Simulation summary

tetragonal ordered In0.5Ga0.5N (space group P-4m2) by DFT (PBEsol) => unit cell volume 53.35 Å³, number of atoms in the cell 4, volume per atom 13.34 Å³